Ga3AlInP3As2 (Cm)
functional: GFN1-xTB (tight binding)
unit cell volume: 459.7 Å³
number of formula units Z: 2